Simulation summary

When CrRhO4 (Cmmm) is calculated with r²SCAN+U, the V_zz(Cr) is -4.58 ×10²¹ V/m², the Cr-site field-gradient asymmetry parameter is 0.38, the absolute value of eQV_zz/h at the chromium nucleus is 16.6 MHz, the highest-frequency Cr NQR line is 8.49 MHz, the V_zz(Rh) is -9.31 ×10²¹ V/m² and the Rh-site field-gradient asymmetry parameter is 0.37.

When LaTi(PO4)2 (C2) is calculated with r²SCAN+U, the V_zz(La) is -16.2 ×10²¹ V/m², the La-site field-gradient asymmetry parameter is 0.13, the absolute value of eQV_zz/h at the lanthanum nucleus is 80.5 MHz, the highest-frequency La NQR line is 17.2 MHz, the V_zz(Ti) is -3.90 ×10²¹ V/m² and the Ti-site field-gradient asymmetry parameter is 0.90.

We ran r²SCAN+rVV10 on YSnBi2 (P4/mmm) and found that its V_zz(Y) is -2.81 ×10²¹ V/m², its Y-site field-gradient asymmetry parameter is 0.00, its V_zz(Sn) is -40.0 ×10²¹ V/m², its Sn-site field-gradient asymmetry parameter is 0.00, its V_zz(Bi) is 40.3 ×10²¹ V/m² and its Bi-site field-gradient asymmetry parameter is 0.00.

We ran r2SCAN meta-GGA on HfWMn2 (P4/mmm) and found that its V_zz(Mn) is 0.46 ×10²¹ V/m², its Mn-site field-gradient asymmetry parameter is 0.00, its absolute value of eQV_zz/h at the manganese nucleus is 3.70 MHz and its highest-frequency Mn NQR line is 1.11 MHz.